First-principles data

HISS run on Zr2CN (P3m1) finished: cell volume = 148.2 Å³, number of atoms in the cell = 12